DFT results

When CeAuSb$_2$ (P4/nmm) is calculated with r²SCAN+rVV10, the unit cell volume is 200.6 Å³ and the number of formula units Z is 2.
We ran DFT-PBE on KO$_3$Br (R3m) and found that its volume of the unit cell (hexagonal axes, Z = 3) is 278.6 Å³ and its volume per atom is 18.57 Å³.